crystal  space group  theory  bulk elastic modulus [GPa]
GaMnCuS4  P4122  r²SCAN  92